Crystal & Symmetry & System & Method & Result \\
\hline
hexagonal Cr$_2$VMgC$_2$ & P6$_3$/mmc, no. 194 & double counting: fixed, bands: pbesol, kelvin: 600 & PBEsol+DMFT at 600 K with a fixed double counting & magnetic ions' share of the states at the poorer edge of the gap by DMFT, taken as 0 if there is no gap or a wide band sets it 0.00 %; electronic heat capacity coefficient by DMFT 19.2 mJ/(mol K²) \\
La10Sn4O3 & I4/mmm & - & r2SCAN & energy above hull 23 meV/atom; cohesive energy 5.17 eV/atom; states at Fermi level 0.87 per eV per atom; unenhanced Sommerfeld coefficient 34.7 mJ/(mol K²); density 6.80 g/cm³; formation energy with spin-orbit coupling -1.591 eV/atom \\
orthorhombic BaO$_6$ & Pbca, no. 61 & - & r2SCAN & energy above hull 84 meV/atom; cohesive energy 3.55 eV/atom; states at Fermi level 0.10 per eV per atom; unenhanced Sommerfeld coefficient 1.61 mJ/(mol K²); density 3.55 g/cm³ \\
Sc3ZrCu2 & P4/mmm & - & r2SCAN & energy above hull 31 meV/atom; cohesive energy 4.42 eV/atom; states at Fermi level 0.78 per eV per atom; unenhanced Sommerfeld coefficient 10.98 mJ/(mol K²); density 5.08 g/cm³ \\
NiPd4Pt4 & I4/mmm & - & r2SCAN & energy above hull 38 meV/atom; cohesive energy 4.90 eV/atom; states at Fermi level 1.18 per eV per atom; unenhanced Sommerfeld coefficient 24.93 mJ/(mol K²); density 15.86 g/cm³; formation energy with spin-orbit coupling -0.033 eV/atom \\
tetragonal Al$_8$Cr & I4/mmm, no. 139 & - & r2SCAN & energy above hull 61 meV/atom; cohesive energy 3.61 eV/atom; states at Fermi level 0.48 per eV per atom; unenhanced Sommerfeld coefficient 10.17 mJ/(mol K²); density 3.16 g/cm³ \\
monoclinic AuFeLa$_3$ & C2/m, no. 12 & - & PBEsol+DMFT & electronic heat capacity coefficient γ 42.245 mJ/(mol K²) \\
triclinic Cr$_2$Li$_5$N$_5$ & P-1, no. 2 & - & r2SCAN & energy above hull 78 meV/atom; cohesive energy 3.93 eV/atom; states at Fermi level 0.11 per eV per atom; unenhanced Sommerfeld coefficient 3.0 mJ/(mol K²); density 2.95 g/cm³ \\
rhombohedral NpNiAg$_2$O$_6$ & R-3, no. 148 & - & r²SCAN+U & energy above hull 98 meV/atom; states at Fermi level 0.45 per eV per atom; unenhanced Sommerfeld coefficient 10.5 mJ/(mol K²); density 8.32 g/cm³; formation energy with spin-orbit coupling -1.533 eV/atom \\
Y4Rh3 & I-43d & - & r2SCAN & energy above hull 49 meV/atom; cohesive energy 5.43 eV/atom; states at Fermi level 0.59 per eV per atom; unenhanced Sommerfeld coefficient 9.73 mJ/(mol K²); density 7.01 g/cm³ \\
monoclinic PtPdBa$_3$ & C2/m, no. 12 & - & r2SCAN & energy above hull 42 meV/atom; cohesive energy 3.81 eV/atom; states at Fermi level 0.48 per eV per atom; unenhanced Sommerfeld coefficient 5.70 mJ/(mol K²); density 6.11 g/cm³; formation energy with spin-orbit coupling -0.594 eV/atom \\
hexagonal Au$_{15}$Pd & P-6m2, no. 187 & - & r2SCAN & isochoric heat capacity (50 K) 246 J/(mol K); isochoric heat capacity (100 K) 347 J/(mol K); isochoric heat capacity (200 K) 386 J/(mol K); isochoric heat capacity (298 K) 392 J/(mol K); isochoric heat capacity (600 K) 397 J/(mol K); isochoric heat capacity (1000 K) 398 J/(mol K) \\